First-principles data

vdW-DF3-opt1 gives orthorhombic lithium magnesium bromide (Li2MgBr4) (Cmmm) a unit cell volume of 318.1 Å³ and a number of atoms in the cell of 14. DFT-PBE gives monoclinic Pb-Bi compound PbBi (C2/m) a volume of the unit cell (16 atoms) of 559.9 Å³. DFT-r2SCAN gives rhombohedral cesium technetium fluoride (CsTcF6) (R-3m) a cell volume V (hexagonal axes, Z = 3) of 444.5 Å³. PET-OMat-S (machine-learned potential) predicts that tetragonal copper mercury gallium telluride (CuHg2GaTe4) (I-42m) has a unit-cell volume (16 atoms) of 517.2 Å³. DFT-PBE predicts that monoclinic BaFeON (P21) has a unit cell volume (24 atoms) of 439.7 Å³. r2SCAN+rVV10 gives monoclinic Cs6Au3BrCl2 (C2/m) a unit cell volume of 1067 Å³ and a number of atoms in the cell of 24. r2SCAN+U gives tetragonal calcium vanadium oxide (CaVO3) (P4mm) a conventional cell volume (5 atoms) of 57.00 Å³. DFT-r2SCAN gives monoclinic LiCuP2O6 (C2/c) a volume of the conventional unit cell of 438.8 Å³ and a number of atoms in the cell of 40.